Simulation summary

- TiC (space group #194): r²SCAN unit cell volume (Z = 2) 42.92 Å³, volume per atom 10.73 Å³
- Bi$_3$PO$_7$ (space group #2): PBE cell volume V 306.9 Å³, number of atoms in the cell 22
- Zr$_3$TiO$_8$ (space group #121): r²SCAN volume of the conventional unit cell 265.9 Å³, number of formula units Z 2
- YbBr2 (space group Fm-3m): r²SCAN unit-cell volume (12 atoms) 360.6 Å³, volume per atom 30.05 Å³
- Fe$_4$CoMn$_2$Ni (space group #160): LDA conventional cell volume (hexagonal axes, Z = 3) 246.9 Å³, volume per atom 10.29 Å³
- CsFeI3 (space group C2/m): PBEsol unit cell volume 810.9 Å³, number of formula units Z 4
- NaTeO$_3$ (space group #146): r2SCAN+rVV10 volume of the unit cell (hexagonal axes, Z = 6) 371.7 Å³
- SiC (space group #186): PBEsol unit cell volume 331.2 Å³, number of formula units Z 16